Simulation summary

[r2SCAN+rVV10] ZnBaAs2 [#63]: states at the Fermi level = 0.24 per eV per atom